crystal & symmetry & theory & remark & result \\
\hline
LuMn2SiC & No. 63 & DFT (r2SCAN) & - & total spin moment 0.00 μB/formula unit \\
Ce3BeSi5 & P-62m & DFT (PBE) & - & magnetic moment 0.00 μB per formula unit \\
CoBe2As & No. 129 & DFT (r2SCAN) & the magnetic order is undecided & magnetic moment 0.00 μB/formula unit \\
KNaCrF5 & Cmcm & DFT (r2SCAN) & another spin order may be lower & net moment 3.00 μB/formula unit \\
NbCuCo4 & No. 216 & DFT-LDA & - & net magnetic moment 2.78 μB per formula unit \\
ErZn2 & No. 74 & optPBE-vdW & other calculations of this phase find no net moment & total magnetic moment 2.59 μB per formula unit \\
MnIrO4 & No. 30 & r2SCAN+U & - & total magnetic moment per formula unit 2.05 μB \\
Y11Ge10 & No. 139 & DFT (r2SCAN) & - & total spin moment per formula unit 0.00 μB \\
SrMn2F6 & P-31m & r2SCAN+U & - & magnetic moment 10.00 μB per formula unit \\
Ti4N5 & No. 2 & DFT (r2SCAN) & - & net magnetic moment 0.00 μB/formula unit \\
BaB2Se4 & Cccm & DFT (PBE) & - & total spin moment 0.00 μB per formula unit \\
MgTaZn6 & Fm-3m & DFT (r2SCAN) & - & total magnetic moment 0.00 μB/formula unit \\
Dy3GaO6 & No. 36 & r2SCAN0 & 4f moments left out & total spin moment per formula unit 0.00 μB \\
W2TeSeS2 & No. 31 & DFT (r2SCAN) & - & net moment per formula unit 0.00 μB \\
Hf4NbC4 & No. 87 & DFT (r2SCAN) & - & net magnetic moment 0.00 μB per formula unit \\
CsRbCr2Br6 & No. 9 & r2SCAN+rVV10 & - & total magnetic moment 0.00 μB per formula unit \\
FePd & R-3m & DFT-LDA & - & total spin moment per formula unit 3.16 μB \\
Li2ZrN2 & No. 164 & DFT (r2SCAN) & - & magnetic moment 0.00 μB per formula unit \\
WVO4 & No. 31 & r2SCAN+rVV10 & another spin order may be lower & net magnetic moment 2.12 μB per formula unit \\
Ag2ScSbO5 & No. 14 & r2SCAN+rVV10 & - & magnetic moment 0.00 μB per formula unit \\
MgCd7Te16 & No. 2 & DFT (r2SCAN) & - & net magnetic moment 0.00 μB/formula unit \\
ThHf2O6 & No. 12 & PBE0 & - & total spin moment 0.00 μB/formula unit \\
Sc3Ni6Ge2 & Im-3m & DFT (r2SCAN) & - & magnetic moment 0.00 μB per formula unit \\
CeB6 & Pm-3m & optB86b-vdW & - & total magnetic moment 0.78 μB/formula unit \\